Simulation summary

Q: What does DFT (r2SCAN) give for Tc3Ru in P63/mmc?
A: The magnetic moment is 0.00 μB/formula unit.

Task: estimate the r2SCAN+U result for Sr₇LuMn₈Se₈O₄₈ in #1 (remark: the magnetic order is undecided).
Answer: magnetic moment per formula unit 1.00 μB

Task: estimate the DFT-PBEsol result for MnTaMoIr in #216 (remark: another spin order may be lower).
Answer: net magnetic moment 2.91 μB/formula unit

Task: estimate the DFT-PBE result for Rb7MnP4 in Pmn21 (remark: another spin order may be lower).
Answer: magnetic moment 2.00 μB per formula unit

Q: What does DFT (r2SCAN) give for PTeO₃F₃ in #9?
A: The total magnetic moment is 0.00 μB per formula unit.

Task: estimate the DFT (r2SCAN) result for PbW2Re2O12 in Fmmm.
Answer: total spin moment 0.00 μB per formula unit

Task: estimate the hybrid DFT (HSE06) result for Cu₂W₄O₁₃ in #12.
Answer: magnetic moment 0.00 μB per formula unit

Q: What does r2SCAN+D3(BJ) give for C₆H₁₅Cl₃CuN₂O in #33 (remark: another spin order may be lower)?
A: The magnetic moment per formula unit is 1.00 μB.

Task: estimate the DFT (r2SCAN) result for Ca2Al2SiO7 in P-421m.
Answer: magnetic moment 0.00 μB/formula unit

Q: What does DFT (r2SCAN) give for NiRhZnAl in #216?
A: The total spin moment per formula unit is 0.00 μB.

Q: What does DFT (r2SCAN) give for Tl₃Cr₂PuS₆ in #12?
A: The magnetic moment is 11.00 μB/formula unit.

Task: estimate the DFT (r2SCAN) result for SrAg2Ge2 in I4/mmm.
Answer: magnetic moment per formula unit 0.00 μB

Q: What does DFT-PBEsol give for Hf2TaMn3 in P-3m1?
A: The total magnetic moment is 0.00 μB/formula unit.

Q: What does DFT-PBEsol give for Co₂PtCu₄ in #1 (remark: another spin order may be lower)?
A: The total spin moment per formula unit is 3.34 μB.

Task: estimate the DFT-PBEsol result for MnFeCo₄Ga₂ in #160 (remark: another spin order may be lower).
Answer: magnetic moment per formula unit 9.08 μB

Q: What does MGGAC give for magnesiochromite (MgCr₂O₄) (remark: not the ground state)?
A: The total magnetic moment is 6.00 μB/formula unit.

Q: What does r2SCAN+U give for PbWF₅ in #15?
A: The net moment per formula unit is 0.00 μB.

Task: estimate the DFT (r2SCAN) result for Al4Si3O12 in I-42d.
Answer: magnetic moment 0.00 μB/formula unit

Q: What does optB86b-vdW give for α-Sb₂Te₃?
A: The total spin moment is 0.00 μB/formula unit.

Task: estimate the r2SCAN+rVV10 result for Mn₃N in #182.
Answer: net moment 0.00 μB/formula unit

Q: What does r2SCAN+rVV10 give for HgAl2S4 in P-42c?
A: The net magnetic moment per formula unit is 0.00 μB.

Q: What does r2SCAN+rVV10 give for MgInGaS₄ in #82?
A: The net magnetic moment is 0.00 μB/formula unit.

Task: estimate the PBEsol+SOC result for Mn5Ir in P4/mmm (remark: doubtful; another spin order may be lower).
Answer: magnetic moment per formula unit 1.46 μB

Task: estimate the r2SCAN+U result for MnGeO3 in Fddd.
Answer: magnetic moment 0.00 μB per formula unit